Calculated properties

With derived from AMSET without the carriers' screening of phonons (r²SCAN's bands fitted to HSE06's, with spin-orbit coupling), and from the phonons' Boltzmann equation (r²SCAN), we obtain for Hf<sub>2</sub>ZrN<sub>4</sub> (#63) a peak n-type ZT at 600 K with the lattice thermal conductivity scaled from 300 K of 0.064.